Computed values

Nb2Co4Al3 (P-3m1) | r2SCAN (remark: doubtful) | orbital moment m_orb of the most strongly magnetic element 0.043 Bohr magnetons
Al₂CoMn (P4/mmm, no. 123), at the lattice parameters of MnCoZn₂ | rVV10 | orbital moment m_orb of the most strongly magnetic element 0.025 Bohr magnetons